Calculated properties

[HSE06] Sc2O2S (P63/mmc), O vacancy (remark: further charges may be stable): transition level above valence band (+2/+1) = 1.67 eV, transition level below conduction band (+2/+1) = 1.52 eV, transition level above valence band (+1/0) = 2.17 eV, transition level below conduction band (+1/0) = 1.01 eV